First-principles data

Calculations on a self-trapped electron in alpha-Ga4GeO8 [C2/m] with r²SCAN (remark: no self-trapped carrier was found) yield a trapping energy of 0.00 eV.